Simulation summary

## lithium titanium oxide Li8TiO6 (P63cm)
GGA-PBEsol results
cell volume V (30 atoms): 285.8 Å³